formula & symmetry & method & result \\
\hline
Ba$_{2}$ZnV$_{2}$O$_{8}$ (barium zinc vanadium oxide) & P2$_{1}$/c & r²SCAN shifted to the HSE06 gap & n$_{∞}$ 1.94; ε$_{inf}$ 3.75; refractive index at 589 nm 1.98; optical anisotropy Δn in the long-wavelength limit 0.023; 589 nm birefringence 0.026; Abbe number 31 \\
K$_{6}$FeCl$_{8}$ (potassium iron chloride) & Immm & r²SCAN+U+rVV10 shifted to the HSE06 gap & n$_{∞}$ 1.56; ε$_{inf}$ 2.44; refractive index at 589 nm 1.58; Abbe number 45; direct absorption onset at α = 1 μm⁻¹ 5.48 eV; calculated E$_{onset}$ − E$_{g}$ 1.56 eV \\
Na2Mn2(C2O4)3·2H2O & P21/c & r²SCAN+U+rVV10 shifted to the HSE06 gap & n$_{∞}$ 1.58; ε$_{inf}$ 2.49; refractive index at 589 nm 1.60; optical anisotropy Δn in the long-wavelength limit 0.131; 589 nm birefringence 0.141; Abbe number 43 \\
RbKPtC$_{2}$ (rubidium potassium platinum carbide) & P3m1 & r²SCAN shifted to the HSE06 gap+SOC & n$_{∞}$ 2.58; ε$_{inf}$ 6.66; refractive index at 589 nm 3.09; optical anisotropy Δn in the long-wavelength limit 1.581; 589 nm birefringence 2.564; direct absorption onset at α = 1 μm⁻¹ 1.43 eV \\
Ba3Pb(SO4)4 & Pm & r²SCAN shifted to the HSE06 gap+SOC & n$_{∞}$ 1.73; ε$_{inf}$ 2.99; refractive index at 589 nm 1.75; optical anisotropy Δn in the long-wavelength limit 0.021; 589 nm birefringence 0.022; Abbe number 57 \\
Cs$_{2}$GdErTe$_{4}$ (cesium gadolinium erbium telluride) & P-3m1 & r²SCAN+rVV10 shifted to the HSE06 gap & n$_{∞}$ 2.49; ε$_{inf}$ 6.18; refractive index at 589 nm 2.80; optical anisotropy Δn in the long-wavelength limit 0.107; 589 nm birefringence 0.233; direct absorption onset at α = 1 μm⁻¹ 2.51 eV \\
In3K2RbBr6 & C2/m & r²SCAN+rVV10 shifted to the HSE06 gap & n$_{∞}$ 1.94; ε$_{inf}$ 3.76; refractive index at 589 nm 2.02; optical anisotropy Δn in the long-wavelength limit 0.005; 589 nm birefringence 0.008; Abbe number 15 \\
LaAlSe$_{2}$ (lanthanum aluminum selenide) & Pm & r²SCAN shifted to the HSE06 gap & n$_{∞}$ 3.38; ε$_{inf}$ 11.4; refractive index at 589 nm 4.27; optical anisotropy Δn in the long-wavelength limit 0.513; 589 nm birefringence 0.480; direct absorption onset at α = 1 μm⁻¹ 1.33 eV \\